First-principles data

Formula, Space group, Theory, Result
CrCaTlF6, Imma, r2SCAN+U, ΔE_hull 40 meV atom⁻¹; density ρ 4.89 g/cm³; spin-orbit-corrected formation energy per atom -3.174 eV per atom
Tl2CuCdCl5, Cmc21, r2SCAN+rVV10, ΔE_hull 24 meV atom⁻¹; cohesive energy 3.02 eV per atom; density ρ 5.52 g/cm³; spin-orbit-corrected formation energy per atom -1.117 eV per atom
C16H13N3O6S, P-1, r2SCAN+rVV10, ΔE_hull 308 meV atom⁻¹; cohesive energy 5.06 eV per atom; density ρ 1.63 g/cm³
CrMn3MgO8, Cm, r2SCAN+U, ΔE_hull 47 meV atom⁻¹; density ρ 4.31 g/cm³